Computed values

r2SCAN with HSE06 band edges run on orthorhombic Mg3Nb2O8 in Cmce, Al at the Mg position (Al(Mg)), crystallographic site 8e at (0.25, 0.13, 0.25), synthesis conditions most favoring the defect (remark: further charges may be stable) finished: E_form at the VBM (q = +1) = -3.24 eV, E_form at the VBM (q = 0) = 1.80 eV, E_form at the VBM (q = -1) = 7.28 eV
r2SCAN with HSE06 band edges run on Y2Hf2O5Se2 in I4/mmm, Hf on Y's site, in the growth that favours it most (remark: further charges may be stable) finished: E_form at the VBM (q = +1) = -0.56 eV, E_form at the VBM (q = 0) = 1.93 eV, E_form at the VBM (q = -1) = 5.18 eV
r2SCAN with HSE06 band edges run on tetragonal ErPO4, Mg at the Er position (Mg(Er)), under the most favorable growth conditions for the defect (remark: further charges may be stable) finished: E_form at the VBM (q = 0) = 2.09 eV, E_form at the VBM (q = -1) = 3.41 eV
r2SCAN with HSE06 band edges run on hexagonal MoO3 in P63/m, S at the O position (S(O)), Wyckoff site 6h, x = 0.01, y = 0.28, z = 0.25, in equilibrium with the competing phases the compound would decompose into (remark: further charges may be stable) finished: E_form at the VBM (q = +2) = 3.20 eV, E_form at the VBM (q = 0) = 7.29 eV
r2SCAN with HSE06 band edges run on orthorhombic Sr2ZnO3 in Pnma, Zn vacancy (V(Zn)), under the most favorable growth conditions for the defect (remark: further charges may be stable) finished: E_form at the VBM (q = -2) = 4.88 eV
r2SCAN with HSE06 band edges run on kesterite Ag2ZnSnS4, Sn-on-Zn antisite (Sn(Zn)), under the most favorable growth conditions for the defect (remark: further charges may be stable) finished: E_form at the VBM (q = +2) = -0.87 eV, E_form at the VBM (q = +1) = 0.03 eV, E_form at the VBM (q = 0) = 1.05 eV
r2SCAN with HSE06 band edges run on cubic SrY2O4 in Fd-3m, Mg at the Y position (Mg(Y)), under the most favorable growth conditions for the defect finished: E_form at the VBM (q = +1) = 2.00 eV, E_form at the VBM (q = 0) = 2.29 eV, E_form at the VBM (q = -1) = 3.46 eV
r2SCAN with HSE06 band edges run on monoclinic Cu3GaAl2Se6 in C2, Cu-on-Ga antisite (Cu(Ga)), under the most favorable growth conditions for the defect finished: E_form at the VBM (q = -2) = 2.37 eV
r2SCAN with HSE06 band edges run on Zn2Ge2AsP3 in C2, O on As's site, in the growth that favours it most (remark: further charges may be stable) finished: E_form at the VBM (q = +1) = 1.36 eV, E_form at the VBM (q = 0) = 2.14 eV, E_form at the VBM (q = -1) = 2.90 eV
r2SCAN with HSE06 band edges run on orthorhombic Ga2S3 in Imm2, Mg at the Ga position (Mg(Ga)), under the most favorable growth conditions for the defect finished: E_form at the VBM (q = +1) = 0.57 eV, E_form at the VBM (q = 0) = 0.75 eV, E_form at the VBM (q = -1) = 1.58 eV
r2SCAN+rVV10 with HSE06 band edges run on tetragonal Ga2TeSe4 in I4/m, F at the Se position (F(Se)), under the most favorable growth conditions for the defect finished: E_form at the VBM (q = +1) = 0.53 eV, E_form at the VBM (q = 0) = 1.89 eV, E_form at the VBM (q = -1) = 2.89 eV
r2SCAN with HSE06 band edges run on tetragonal LiCaTmF6 in P42nm, F vacancy (V(F)), Wyckoff position 4c at (0.2, 0.2, 0.51), growth conditions giving the defect its lowest formation energy (remark: further charges may be stable) finished: E_form at the VBM (q = +1) = -6.64 eV, E_form at the VBM (q = 0) = 0.95 eV, E_form at the VBM (q = -1) = 9.29 eV
r2SCAN with HSE06 band edges run on Cu2HgGeSe2S2 in C2, Hg vacancy, in the growth that favours it most finished: E_form at the VBM (q = 0) = 1.91 eV, E_form at the VBM (q = -1) = 1.93 eV, E_form at the VBM (q = -2) = 2.02 eV
r2SCAN with HSE06 band edges run on monoclinic Ca3HfZr2N6 in C2/m, N vacancy (V(N)), most favourable growth environment for this defect, position 4i, (x, y, z) = (0.17, 0, 0.06) (remark: further charges may be stable) finished: E_form at the VBM (q = +3) = -2.79 eV, E_form at the VBM (q = +2) = -2.41 eV
r2SCAN with HSE06 band edges run on orthorhombic Sr2Sn in Pnma, Na at the Sr position (Na(Sr)), Wyckoff position 4c at (0.15, 0.25, 0.57), growth conditions giving the defect its lowest formation energy finished: E_form at the VBM (q = 0) = 0.42 eV, E_form at the VBM (q = -1) = 0.44 eV
r2SCAN with HSE06 band edges run on monoclinic ordered MgSiAs1.5P0.5 in C2, Mg vacancy (V(Mg)), under the most favorable growth conditions for the defect finished: E_form at the VBM (q = +2) = 2.21 eV, E_form at the VBM (q = 0) = 2.61 eV, E_form at the VBM (q = -1) = 3.13 eV, E_form at the VBM (q = -2) = 3.78 eV